ordered Hg$_{0.75}$Zn$_{0.25}$S$_{0.25}$Te$_{0.75}$ in R3m
functional: r2SCAN meta-GGA
conventional cell volume (hexagonal axes, 24 atoms): 746.7 Å³

alpha-TiPt
functional: MACE-MPA-0 (machine-learned potential)
unit-cell volume (4 atoms): 62.54 Å³